Ca6ZrO8 in Fm-3m; r2SCAN + SOC; energy separation between the VBM and the split-off band: 0.052 eV; spin splitting ΔE_VB: 0.00 meV; VB spin-splitting coefficient α: 0.00 eV Å; split-off gap in the conduction band: 0.017 eV; CB spin splitting: 0.00 meV